Computed values

We ran r²SCAN on CuPdGaO4 (Imma, orthorhombic) and found that its m_e* is 0.71 mₑ.
We ran r²SCAN on CuAu4Zn4 (I4/mmm, tetragonal) and found that its resistivity–mean free path product along the worst axis is 9.89 ×10⁻¹⁶ Ω m².
We ran r²SCAN on Pt9CuAl2 (P4/mmm, tetragonal) and found that its incompressibility is 246 GPa.
We ran r2SCAN+rVV10 shifted to the HSE06 gap on TeSe2 (C2, monoclinic) and found that its n_b(589 nm) is 4.09, its 589 nm refractive index along an indicatrix axis inclined at 17° to a is 4.15 and its refractive index n for 589 nm light polarised at 19° to the c axis is 5.28.
When conduction-band electrons in Sr4SbNTe (Cmcm, orthorhombic) is calculated with r2SCAN + SOC (remark: The undoped crystal's own electrons and holes change the coefficient by 10 μV/K or more up to 10¹⁸ per cm³ at 900 K, and the second set's often at heavier doping and lower temperature too. Those values hang on the gap, and on giving electrons and holes the same relaxation time. r2SCAN usually makes a gap too narrow. HSE06 gives these bands a gap of 1.09 eV), the thermopower at 900 K for a doping level of 1e+18 cm⁻³ is -338 uV/K, the thermopower at 900 K for a doping level of 1e+19 cm⁻³ is -314 uV/K and the thermopower at 900 K for a doping level of 1e+20 cm⁻³ is -142 uV/K.
When Sn_{Zn} in Cu2ZnSnS4 (Pmn21, orthorhombic) is calculated with HSE06 (remark: further charges may be stable), the (2+/+) double donor level above the valence band is 0.47 eV, the (2+/+) double donor level below the conduction band is 0.75 eV, the (+/0) donor level above the valence band is 0.57 eV and the (+/0) donor level below the conduction band is 0.65 eV.
We ran derived from diffusion Monte Carlo on cohesion (with LDA's fixed nodes) and from the RPA on formation and cohesion (on r2SCAN's orbitals) on BaMg2P2 (P-3m1, trigonal) and found that its RPA underestimation of the cohesive energy is 0.08 eV/atom.
When Co3Ru (P-6m2, hexagonal) (absolute temperature 600 K) is calculated with r²SCAN, the frequency at which the normalised accumulated lattice thermal conductivity reaches 50% is 136 cm^-1 and the frequency at which the normalised accumulated lattice thermal conductivity reaches 90% is 197 cm^-1.
We ran r²SCAN on Mg3Zr5 (Cmmm, orthorhombic) and found that its volume per atom is 22.4 A^3/atom.
We ran r2SCAN+rVV10 on C22H28N2O4 (P-1) and found that its ratio of bulk modulus to shear modulus is 2.18, its v_l is 4.05 km s⁻¹, its shear wave velocity is 2.16 km s⁻¹, its v_m is 2.41 km s⁻¹, its θ_Debye is 353 K and its theoretical minimum κ_L is 1.1 W/m·K.
We ran HSE06 on the (100) surface of IrCuZnGa (I-4m2) (5.7 Å film) (remark: doubtful: it includes the strain energy of another functional's geometry) and found that its surface energy γ is 1.52 J/m².
We ran r2SCAN+rVV10 on Rb2PtH2 (R-3m, rhombohedral) and found that its energy above the convex hull is 27 meV per atom, its cohesive energy of the solid is 2.82 eV/atom, its density is 4.44 g/cm3 and its SOC-corrected formation energy is -0.302 eV/atom.
When Ba2SrC6F5 (P-6m2, hexagonal) is calculated with r²SCAN, the polarised reflectance contrast ΔR at 633 nm is 72 points, the average interband ε_2 from 800 to 2500 nm is 0.1, the ⟨σ_abs⟩/V over the 700–1350 nm band for a small sphere in H₂O is 41.5 μm² per μm³ and the ⟨σ_abs⟩/V over the 400–700 nm band for a small sphere in H₂O is 3.3 μm² per μm³.
When SrLaAg2Sb2 (P-3m1) is calculated with HSE06, the volume per atom is 27.9 A^3/atom.
When the (110) surface of MnAuSn (F-43m) is calculated with r²SCAN, the surface energy γ is 1.05 J/m².
We ran HSE06 + SOC on Ag2GeSiTe4 (Fmm2) and found that its intrinsic Seebeck coefficient along the a axis at room temperature is -45 uV/K, its intrinsic Seebeck coefficient along the a axis at 600 K is -33 uV/K, its intrinsic Seebeck coefficient along the a axis at 900 K is -38 uV/K, its Seebeck coefficient S_b of the undoped material at room temperature is -512 uV/K, its Seebeck coefficient S_b of the undoped material at 600 K is -254 uV/K and its Seebeck coefficient S_b of the undoped material at 900 K is -150 uV/K.
When ZrAuBr6 (P-1) is calculated with r2SCAN+D3(BJ), the near-Fermi-level density of states (DOS, window half-width ≈ 0.2 eV) is 0.568 states/eV per atom.
When CrRuF8 (P-1, triclinic) is calculated with r2SCAN+U+rVV10, the elastic shear modulus is 23 GPa and the E is 56 GPa.
When Ti4AsSe5 (C2/m) is calculated with r²SCAN, the principal component of the electric field gradient at the arsenic site is 1.14 ×10²¹ V/m², the As quadrupolar asymmetry parameter η_Q is 0.15, the magnitude of C_Q(As) is 8.61 MHz and the highest NQR transition frequency for As is 4.32 MHz.
When ZrVS4 (C2/m, monoclinic) is calculated with r2SCAN+rVV10, the unscreened Drude plasma energy is 1.63 eV, the minimum unscreened plasma energy over polarizations is 0.47 eV, the first (lowest) plasmon energy is 8.14 eV, the solar-weighted absorptance of an optically thick sample is 66 %, the visible transmittance T_vis at a film thickness of 10 nm is 40 % and the spectral width of the hyperbolic regime is 0.04 eV.
We ran r²SCAN on Y3Cu4Sn2Si2 (Immm, orthorhombic) and found that its unscreened Drude plasma energy is 3.02 eV, its minimum unscreened plasma energy over polarizations is 2.27 eV, its first (lowest) plasmon energy is 14.64 eV, its solar-weighted absorptance of an optically thick sample is 49 %, its visible transmittance T_vis at a film thickness of 10 nm is 24 % and its spectral width of the hyperbolic regime is 0.00 eV.
We ran HSE06 + SOC on holes in Y2(SO4)3 (R-3c) (remark: The holes are so heavy that they may hop rather than move in bands, which the calculation assumes) and found that its maximum PF/τ at room temperature is 6.3 ×10¹⁰ W/(m K² s), its maximum PF/τ at 600 K is 7.5 ×10¹⁰ W/(m K² s) and its maximum PF/τ at 900 K is 7.5 ×10¹⁰ W/(m K² s).
When BiGa0.75Sc0.25O3/SrTiO3 on BiGa0.75Sc0.25O3(001) is calculated with a dielectric-dependent hybrid + SOC, the VBM of the first layer relative to the second layer is 0.676 eV, the calculated band gap of the first layer is 3.271 eV and the calculated band gap of the second layer is 3.441 eV.
We ran r2SCAN with HSE06 band edges on V_{Sn} in Heusler Ru2TiSn (under the most favorable growth conditions for the defect) (remark: further charges may be stable) and found that its E_form (E_F at midgap) is 0.87 eV.
We ran r²SCAN on K8ZnTl10 (P4/nnc, tetragonal) and found that its avg. Bader charge (K) is 0.73 e, its avg. Bader charge (Zn) is -0.05 e and its avg. Bader charge (Tl) is -0.58 e.
We ran r2SCAN+rVV10 on C14H12CdN8S2 (C2/c, monoclinic) and found that its elastic constant C44 is 6.3 GPa, its elastic constant C55 is 11.1 GPa, its elastic constant C66 is 4.4 GPa, its elastic constant C15 is 0.7 GPa, its elastic constant C25 is 2.0 GPa and its elastic constant C35 is 5.0 GPa.
When Sc3Se2Te2 (C2/m, monoclinic) is calculated with N12, the formation energy from the elements is -1.34 eV/atom.
We ran LAK on HfPtSi (Pnma) and found that its calculated E_g is 0.00 eV.
When Co2NiCu2Al5 (Cm, monoclinic) is calculated with r²SCAN, the formation energy from the elements is -0.35 eV/atom.
We ran r2SCAN+U on Cs2CeInBr6 (Pmmn, orthorhombic) and found that its avg. Bader charge (Cs) is 0.89 e, its avg. Bader charge (Ce) is 1.96 e, its avg. Bader charge (In) is 0.76 e and its avg. Bader charge (Br) is -0.75 e.
We ran r2SCAN+rVV10 on Sn (100)/bcc W (110) and found that its work of separation is 3.22 J/m², its shortest interatomic distance across the interface is 2.81 angstrom and its contact potential difference Φ(film) − Φ(substrate) is -0.833 eV.
When C12H24N10O8Zn (P-1, triclinic) is calculated with r2SCAN+rVV10, the minimum oxygen–hydrogen bond distance d_min is 0.98 angstrom, the minimum carbon–hydrogen bond distance d_min is 1.08 angstrom, the NN N–N separation is 1.31 angstrom, the minimum carbon–nitrogen bond distance d_min is 1.33 angstrom, the NN C–C separation is 1.39 angstrom and the minimum zinc–oxygen bond distance d_min is 2.06 angstrom.